Simulation summary

1. In0.375Al0.625As/AlAs0.5625Sb0.4375 interface (substrate: InP(001)): HSE06 + spin-orbit coupling conduction band offset of AlAs0.5625Sb0.4375 with respect to In0.375Al0.625As 0.165 eV, valence band offset of In0.375Al0.625As with respect to AlAs0.5625Sb0.4375 -0.223 eV, calculated energy gap of In0.375Al0.625As 1.611 eV, calculated energy gap of AlAs0.5625Sb0.4375 1.553 eV
2. CaZrO3/BaTiO3 interface (substrate: SrTiO3(001)): a dielectric-dependent hybrid + spin-orbit coupling (remark: this method failed a lab check: barrier for electrons) conduction band offset of BaTiO3 with respect to CaZrO3 -2.198 eV
3. Al0.5Ga0.5As0.125P0.875/Al0.8125Ga0.1875As on GaAs(001): HSE06 + spin-orbit coupling conduction band offset of Al0.8125Ga0.1875As with respect to Al0.5Ga0.5As0.125P0.875 0.249 eV, valence band offset of Al0.5Ga0.5As0.125P0.875 with respect to Al0.8125Ga0.1875As -0.0826 eV, calculated energy gap of Al0.5Ga0.5As0.125P0.875 1.80 eV, calculated energy gap of Al0.8125Ga0.1875As 1.97 eV
4. In0.875Ga0.125As/AlAs0.25Sb0.75 interface (substrate: GaSb(001)): HSE06 + spin-orbit coupling conduction band offset of AlAs0.25Sb0.75 with respect to In0.875Ga0.125As 1.21 eV, valence band offset of In0.875Ga0.125As with respect to AlAs0.25Sb0.75 -0.0495 eV, calculated energy gap of In0.875Ga0.125As 0.218 eV, calculated energy gap of AlAs0.25Sb0.75 1.38 eV
5. In0.0625Al0.9375P/Al0.375Ga0.625P on GaP(001): HSE06 + spin-orbit coupling conduction band offset of Al0.375Ga0.625P with respect to In0.0625Al0.9375P 0.348 eV, valence band offset of In0.0625Al0.9375P with respect to Al0.375Ga0.625P -0.283 eV, calculated energy gap of In0.0625Al0.9375P 2.150 eV, calculated energy gap of Al0.375Ga0.625P 2.215 eV
6. GaAs/AlAs0.8125Sb0.1875 interface (substrate: GaAs(001)): HSE06 + spin-orbit coupling conduction band offset of AlAs0.8125Sb0.1875 with respect to GaAs 0.048 eV, valence band offset of GaAs with respect to AlAs0.8125Sb0.1875 0.182 eV, calculated energy gap of GaAs 1.304 eV, calculated energy gap of AlAs0.8125Sb0.1875 1.535 eV
7. InAs0.375P0.625/In0.8125Ga0.1875As on GaSb(001): HSE06 + spin-orbit coupling conduction band offset of In0.8125Ga0.1875As with respect to InAs0.375P0.625 -0.273 eV, valence band offset of InAs0.375P0.625 with respect to In0.8125Ga0.1875As -0.189 eV, calculated energy gap of InAs0.375P0.625 0.684 eV, calculated energy gap of In0.8125Ga0.1875As 0.221 eV
8. Si0.78125Ge0.21875/Si0.96875Ge0.03125 interface (substrate: Si0.96875Sn0.03125(001)): HSE06 + spin-orbit coupling conduction band offset of Si0.96875Ge0.03125 with respect to Si0.78125Ge0.21875 -0.143 eV, valence band offset of Si0.78125Ge0.21875 with respect to Si0.96875Ge0.03125 0.143 eV, calculated energy gap of Si0.78125Ge0.21875 1.031 eV, calculated energy gap of Si0.96875Ge0.03125 1.031 eV